{"formula": "Pb2LaBiO6", "sg": "C2/m", "xc": "SOGGA", "S-wave velocity of the polycrystalline material [km/s]": 2.074, "Debye temperature from elastic wave velocities [K]": 273.3}
{"formula": "Cd4Zn2Se5Te", "sg": "P3m1", "xc": "r²SCAN", "orientationally averaged effective hole mass (harmonic average) [m_0]": 0.299}
{"formula": "ordered Hf3.5Zr0.5N3", "sg": "Pm", "xc": "r²SCAN", "a [angstrom]": 5.503, "b-axis length [angstrom]": 3.210, "unit cell dimension c [angstrom]": 10.55}
{"formula": "NdCoB4", "sg": "Pbam", "xc": "GGA-PBE", "a [angstrom]": 6.001, "b-axis length [angstrom]": 11.63, "unit cell dimension c [angstrom]": 3.490}